DFT results

- Ir2HgGa in P4_2/mmc, no. 131: AM05 (remark: doubtful: it includes the strain energy of another functional's geometry) energy relative to the Fm-3m ordering -63.05 meV atom⁻¹